## Pd5Pt4Si4 [I4/m, no. 87]
r2SCAN results
unscreened plasma energy of the conduction electrons: 3.91 eV
minimum unscreened plasma energy over polarizations: 3.33 eV
energy of the lowest-lying plasmon: 19.24 eV
plasmonic quality factor −ε1/ε2 at 633 nm: 0.16
absorptance averaged over the solar spectrum in the opaque limit: 41 %
visible light transmission (VLT) through a 10 nm film: 25 %

## NbAlB4 [P6/mmm, no. 191]
r2SCAN results
unscreened plasma energy of the conduction electrons: 4.70 eV
minimum unscreened plasma energy over polarizations: 4.06 eV
absorptance averaged over the solar spectrum in the opaque limit: 45 %
visible light transmission (VLT) through a 10 nm film: 20 %
spectral extent of optical hyperbolicity: 0.00 eV
interband ε2 averaged over 800–2500 nm: 24

## MgZr2Ga9 [P4/mmm, no. 123]
r2SCAN results
unscreened plasma energy of the conduction electrons: 6.01 eV
minimum unscreened plasma energy over polarizations: 5.81 eV
energy of the lowest-lying plasmon: 14.75 eV
plasmonic quality factor −ε1/ε2 at 633 nm: 0.43
absorptance averaged over the solar spectrum in the opaque limit: 27 %
visible light transmission (VLT) through a 10 nm film: 13 %

## perovskite-type ErRh3B
r2SCAN results
unscreened plasma energy of the conduction electrons: 3.66 eV
energy of the lowest-lying plasmon: 13.66 eV
absorptance averaged over the solar spectrum in the opaque limit: 48 %
visible light transmission (VLT) through a 10 nm film: 16 %
interband ε2 averaged over 800–2500 nm: 14

## ordered IrGa0.5Al0.5 [P4/mmm, no. 123]
r2SCAN results
unscreened plasma energy of the conduction electrons: 4.61 eV
minimum unscreened plasma energy over polarizations: 4.33 eV
energy of the lowest-lying plasmon: 20.10 eV
absorptance averaged over the solar spectrum in the opaque limit: 49 %
visible light transmission (VLT) through a 10 nm film: 31 %
spectral extent of optical hyperbolicity: 0.00 eV

## MgIrZnSi [P6_3mc, no. 186]
r2SCAN results
unscreened plasma energy of the conduction electrons: 5.43 eV
minimum unscreened plasma energy over polarizations: 1.76 eV
energy of the lowest-lying plasmon: 18.03 eV
absorptance averaged over the solar spectrum in the opaque limit: 49 %
spectral extent of optical hyperbolicity: 0.61 eV

## YSiB [P-6m2, no. 187]
r2SCAN results
unscreened plasma energy of the conduction electrons: 3.64 eV
minimum unscreened plasma energy over polarizations: 3.53 eV
energy of the lowest-lying plasmon: 17.29 eV
absorptance averaged over the solar spectrum in the opaque limit: 45 %
visible light transmission (VLT) through a 10 nm film: 21 %
spectral extent of optical hyperbolicity: 0.00 eV

## Sc3Zr [Imm2]
r2SCAN results
unscreened plasma energy of the conduction electrons: 2.50 eV
minimum unscreened plasma energy over polarizations: 2.11 eV
energy of the lowest-lying plasmon: 7.87 eV
absorptance averaged over the solar spectrum in the opaque limit: 44 %
visible light transmission (VLT) through a 10 nm film: 21 %
spectral extent of optical hyperbolicity: 0.00 eV

## Ni2IrTe6 [P-31m, no. 162]
r2SCAN+rVV10 results
unscreened plasma energy of the conduction electrons: 4.07 eV
minimum unscreened plasma energy over polarizations: 3.45 eV
energy of the lowest-lying plasmon: 18.91 eV
plasmonic quality factor −ε1/ε2 at 633 nm: 0.06
absorptance averaged over the solar spectrum in the opaque limit: 42 %
visible light transmission (VLT) through a 10 nm film: 24 %

## ScRh3Sn2 [P-3m1]
r2SCAN results
unscreened plasma energy of the conduction electrons: 4.51 eV
minimum unscreened plasma energy over polarizations: 3.74 eV
energy of the lowest-lying plasmon: 13.95 eV
absorptance averaged over the solar spectrum in the opaque limit: 49 %
visible light transmission (VLT) through a 10 nm film: 30 %
spectral extent of optical hyperbolicity: 0.00 eV

## C18H8N5S2 [P2_1/m, no. 11]
r2SCAN+rVV10 results
unscreened plasma energy of the conduction electrons: 0.77 eV
minimum unscreened plasma energy over polarizations: 0.09 eV
energy of the lowest-lying plasmon: 0.68 eV
width of the transparent region above the plasmon frequency: 0.45 eV
absorptance averaged over the solar spectrum in the opaque limit: 81 %
visible light transmission (VLT) through a 10 nm film: 89 %

## CaAu2Zn3 [P6/mmm, no. 191]
r2SCAN results
unscreened plasma energy of the conduction electrons: 6.68 eV
minimum unscreened plasma energy over polarizations: 5.82 eV
energy of the lowest-lying plasmon: 8.29 eV
plasmonic quality factor −ε1/ε2 at 633 nm: 1.6
absorptance averaged over the solar spectrum in the opaque limit: 24 %
visible light transmission (VLT) through a 10 nm film: 39 %

## ScPd8Cu2 [C2/m, no. 12]
r2SCAN results
unscreened plasma energy of the conduction electrons: 3.72 eV
minimum unscreened plasma energy over polarizations: 3.13 eV
energy of the lowest-lying plasmon: 8.30 eV
plasmonic quality factor −ε1/ε2 at 633 nm: 0.32
absorptance averaged over the solar spectrum in the opaque limit: 36 %
visible light transmission (VLT) through a 10 nm film: 21 %

## Ba3Ni2Sb4 [C2/m, no. 12]
r2SCAN+rVV10 results
unscreened plasma energy of the conduction electrons: 2.77 eV
minimum unscreened plasma energy over polarizations: 1.13 eV
energy of the lowest-lying plasmon: 11.33 eV
absorptance averaged over the solar spectrum in the opaque limit: 60 %
visible light transmission (VLT) through a 10 nm film: 46 %
spectral extent of optical hyperbolicity: 0.24 eV

## Mg2RhGa3 [C2/c, no. 15]
r2SCAN results
unscreened plasma energy of the conduction electrons: 3.89 eV
minimum unscreened plasma energy over polarizations: 3.57 eV
energy of the lowest-lying plasmon: 14.34 eV
absorptance averaged over the solar spectrum in the opaque limit: 40 %
visible light transmission (VLT) through a 10 nm film: 15 %
spectral extent of optical hyperbolicity: 0.00 eV

## In4GaSn5 [Cmmm]
r2SCAN results
unscreened plasma energy of the conduction electrons: 9.04 eV
minimum unscreened plasma energy over polarizations: 7.91 eV
energy of the lowest-lying plasmon: 12.30 eV
plasmonic quality factor −ε1/ε2 at 633 nm: 1.6
absorptance averaged over the solar spectrum in the opaque limit: 12 %
visible light transmission (VLT) through a 10 nm film: 11 %